First-principles data

formula	symmetry	method	inversion energy by G0W0 (negative if inverted) [eV]	margin of the class by G0W0 [eV]
orthorhombic Sb2Se3	Pnma	G0W0 from HSE06 with spin-orbit coupling	1.79	1.79